Simulation summary

[r2SCAN+rVV10] Ir2O9Sr3 (R-3m): unit cell volume (hexagonal axes) = 523.3 Å³, number of atoms in the cell = 42
[DFT (r2SCAN)] Re3N3F14 (P1): volume of the conventional unit cell = 288.6 Å³, number of atoms in the cell = 20, volume per atom = 14.43 Å³
[SevenNet-l3i5 (machine-learned potential)] AgAsCa (P63/mmc): unit-cell volume = 137.2 Å³, number of atoms in the cell = 6
[DFT (r2SCAN)] Nd2O2Te (I4/mmm): unit-cell volume (10 atoms) = 213.3 Å³, volume per atom = 21.33 Å³
[DFT (PBEsol)] ScHf3Co8 (R3m): cell volume V (hexagonal axes) = 463.5 Å³, number of atoms in the cell = 36, volume per atom = 12.88 Å³
[DFT (PBEsol)] Pb3SiC (Ima2): conventional cell volume = 454.8 Å³, number of atoms in the cell = 20, volume per atom = 22.74 Å³
[HISS] CTa2 (P-31m): cell volume V (Z = 3) = 122.4 Å³, volume per atom = 13.60 Å³
[DFT (PBEsol)] GeSb2Te4 (R-3m): cell volume (hexagonal axes, 21 atoms) = 606.4 Å³, volume per atom = 28.87 Å³
[SCAN+rVV10] BaO6Se2Sr (R-3): unit cell volume (hexagonal axes) = 528.5 Å³, number of formula units Z = 3
[r2SCAN+U] NiO6V2 (P42/mnm): unit cell volume (18 atoms) = 176.2 Å³
[hybrid DFT (HSE06)] O8Ti3Zn2 (P4332): unit cell volume = 590.2 Å³, number of atoms in the cell = 52
[BEEF-vdW] Ag2GaLa3NiSn2 (Amm2): cell volume V (Z = 2) = 447.2 Å³
[DFT (r2SCAN)] MgSb4Sc2Zr (I4/mmm): conventional cell volume (16 atoms) = 410.6 Å³, volume per atom = 25.66 Å³
[DFT (PBEsol)] ordered Sc0.6Al0.4N (I4/mmm): unit cell volume = 204.2 Å³, number of atoms in the cell = 20, volume per atom = 10.21 Å³
[DFT (LDA)] inverse spinel Mg2O4Sn (Imma): volume of the conventional unit cell (Z = 4) = 321.8 Å³, volume per atom = 11.49 Å³
[WC] AlW (Cmmm): unit cell volume (4 atoms) = 60.66 Å³
[DFT (r2SCAN)] Bi16HgO56Zr15 (P1): conventional cell volume (88 atoms) = 1307 Å³
[HSEsol] chalcopyrite AlLiTe2: conventional cell volume (Z = 4) = 467.5 Å³
[DFT (r2SCAN)] Cu2MnO6Ta (C2/m): conventional cell volume = 404.0 Å³, number of atoms in the cell = 40, volume per atom = 10.10 Å³
[DFT (PBEsol)] AgAlSeTe (Pm): unit-cell volume = 216.9 Å³, number of atoms in the cell = 8, volume per atom = 27.11 Å³
[r2SCAN+U] rock-salt MnO (Fm-3m): conventional cell volume = 87.60 Å³, number of atoms in the cell = 8
[DFT (PBEsol)] SiGe (C2/m): volume of the unit cell = 340.5 Å³, number of formula units Z = 8
[DFT (r2SCAN)] As2ILaO4 (P4/mmm): unit cell volume (8 atoms) = 132.8 Å³
[r2SCAN+U+rVV10] Ag3MoCl7 (Cm): unit-cell volume (Z = 2) = 554.4 Å³, volume per atom = 25.20 Å³
[DFT (r2SCAN)] Si2Sn (Imma): conventional cell volume (12 atoms) = 294.2 Å³
[DFT (PBEsol)] Sc2AlGaN4 (Pm): unit cell volume = 197.5 Å³, number of atoms in the cell = 16, volume per atom = 12.35 Å³
[PET-OMat-S (machine-learned potential)] Ga4AlPSb4 (Cm): cell volume V (20 atoms) = 564.3 Å³
[PET-OMat-S (machine-learned potential)] Co2MgNb (Fm-3m): unit cell volume = 221.2 Å³, number of formula units Z = 4, volume per atom = 13.83 Å³
[DFT (PBEsol)] MgO5TiZr (Cmc21): volume of the conventional unit cell (32 atoms) = 394.5 Å³
[DFT (r2SCAN)] S4SiSn2 (Fd-3m): volume of the unit cell (56 atoms) = 1329 Å³, volume per atom = 23.73 Å³
[DFT (PBEsol)] ZrPtS4 (I41md): cell volume (Z = 4) = 485.4 Å³, volume per atom = 20.23 Å³
[PET-OMAD-S+D3(BJ) (machine-learned potential)] Kr (P63/mmc): unit cell volume (2 atoms) = 276.6 Å³